First-principles data

r²SCAN predicts that Hf2Ta4N3 [P42/mnm, No. 136] has a unit cell volume (18 atoms) of 252.9 Å³.
r²SCAN predicts that Sc2AsTe [R-3m, No. 166] has a unit cell volume (hexagonal axes, Z = 3) of 275.2 Å³.